compound & symmetry & theory & result \\
\hline
HfCo2Ga & Fm-3m & MACE-MPA-0 (machine-learned potential) & conventional cell volume 215.8 Å³; number of formula units Z 4 \\
triclinic KCu$_{2}$FeCl$_{6}$ & P-1, triclinic & r²SCAN+U+rVV10 & unit cell volume 443.2 Å³; number of atoms in the cell 20; volume per atom 22.16 Å³ \\
Ba2YTaO6 & Fm-3m & hybrid DFT (HSE06) & unit-cell volume 602.0 Å³; number of atoms in the cell 40 \\
tetragonal GdCo$_{4}$B$_{4}$ & P4$_{2}$/n, tetragonal & DFT (r2SCAN) & cell volume V 181.4 Å³; number of formula units Z 2 \\
monoclinic SiSe$_{2}$F$_{5}$ & C2/m, monoclinic & DFT (LDA) & unit cell volume (16 atoms) 238.3 Å³; volume per atom 14.89 Å³ \\
hexagonal La$_{2}$Os$_{2}$I & P6$_{3}$/mmc, hexagonal & r²SCAN+rVV10 & unit cell volume (Z = 2) 286.6 Å³; volume per atom 28.66 Å³ \\
rhombohedral rubidium niobate & R3m, rhombohedral & DFT (r2SCAN) & unit cell volume (hexagonal axes, 15 atoms) 205.8 Å³; volume per atom 13.72 Å³ \\
trigonal Ga$_{2}$AlP$_{3}$ & P3m1, trigonal & PET-MAD-S 1.6 (machine-learned potential) & unit cell volume 122.0 Å³; number of atoms in the cell 6 \\
monoclinic Sc$_{6}$GaN$_{7}$ & C2/m, monoclinic & r²SCAN+rVV10 & volume of the unit cell (28 atoms) 309.5 Å³ \\
hexagonal Mg$_{6}$Cd$_{2}$Ga & P-62m, hexagonal & DFT (r2SCAN) & cell volume 188.0 Å³; number of atoms in the cell 9 \\
trigonal MgZn$_{3}$Te$_{4}$ & P3m1, trigonal & DFT (r2SCAN) & unit cell volume 238.7 Å³; number of formula units Z 1; volume per atom 29.84 Å³ \\
HfN & P63mc & PET-OMat-S (machine-learned potential) & volume of the conventional unit cell (Z = 2) 59.03 Å³; volume per atom 14.76 Å³ \\
monoclinic Zn$_{2}$HfO$_{4}$ & C2/m, monoclinic & r²SCAN+D3(BJ)-ATM & conventional cell volume 175.8 Å³; number of formula units Z 2; volume per atom 12.56 Å³ \\
monoclinic Sr$_{15}$MnGe$_{16}$O$_{48}$ & Cm, monoclinic & DFT (r2SCAN) & volume of the unit cell 1755 Å³; number of formula units Z 2 \\
triclinic AgAlPt2F12 & P-1, triclinic & DFT (r2SCAN) & unit cell volume (16 atoms) 209.2 Å³ \\
orthorhombic NaGe$_{2}$N$_{3}$ & Cmc2$_{1}$, orthorhombic & DFT (r2SCAN) & unit-cell volume (24 atoms) 292.3 Å³; volume per atom 12.18 Å³ \\
cubic niobium monocarbide & - & DFT-PBEsol & cell volume (8 atoms) 87.99 Å³; volume per atom 11.00 Å³ \\
rhombohedral LaScAl$_{2}$O$_{6}$ & R32, rhombohedral & DFT-PBE & unit cell volume (hexagonal axes) 316.2 Å³; number of formula units Z 3 \\
rhombohedral In$_{2}$ZrI$_{6}$ & R-3, rhombohedral & rev-vdW-DF2 & unit cell volume (hexagonal axes, Z = 3) 1084 Å³ \\
monoclinic Ag$_{4}$Au$_{4}$Se$_{3}$S & Cm, monoclinic & hybrid DFT (HSE06) & unit cell volume 638.3 Å³; number of atoms in the cell 24; volume per atom 26.60 Å³ \\
orthorhombic InAl$_{3}$N$_{2}$As$_{2}$ & Cmm2, orthorhombic & DFT-PBEsol & unit cell volume 268.6 Å³; number of formula units Z 2; volume per atom 16.79 Å³ \\
tetragonal NbCu$_{2}$Si$_{2}$ & I4/mmm, tetragonal & DFT (r2SCAN) & volume of the conventional unit cell 135.3 Å³; number of atoms in the cell 10 \\
orthorhombic LaAcS$_{3}$ & Pnma, orthorhombic & r²SCAN+rVV10 & volume of the unit cell 526.0 Å³; number of formula units Z 4; volume per atom 26.30 Å³ \\
YIn2AlN4 & Cmmm & SevenNet-0 (machine-learned potential) & conventional cell volume (Z = 2) 197.0 Å³ \\
monoclinic TlSr$_{5}$Zn$_{12}$O$_{18}$ & Pm, monoclinic & HSEsol & volume of the unit cell 868.3 Å³; number of formula units Z 2; volume per atom 12.06 Å³ \\
Ba2PtAgN & P4/mmm & optB88-vdW & volume of the unit cell (5 atoms) 128.8 Å³ \\
trigonal Ge$_{2}$Sn & P-3m1, trigonal & PET-MAD-S 1.6 (machine-learned potential) & unit cell volume 162.9 Å³; number of formula units Z 2 \\
rhombohedral Zn$_{2}$SeTe & R3m, rhombohedral & DFT (r2SCAN) & unit-cell volume (hexagonal axes) 304.5 Å³; number of atoms in the cell 12 \\
cubic ZrPdAuTl & F-43m, cubic & TM & volume of the conventional unit cell 299.3 Å³; number of atoms in the cell 16; volume per atom 18.70 Å³ \\
cubic V$_{6}$RuOs & Pm-3, cubic & DFT (r2SCAN) & cell volume V 107.2 Å³; number of formula units Z 1 \\
Sr2Ag2ZrS5 & C2/m & optB88-vdW & cell volume 457.2 Å³; number of atoms in the cell 20 \\
rhombohedral BaSrNCl & R3m, rhombohedral & hybrid DFT (HSE06) & cell volume (hexagonal axes) 303.2 Å³; number of formula units Z 3 \\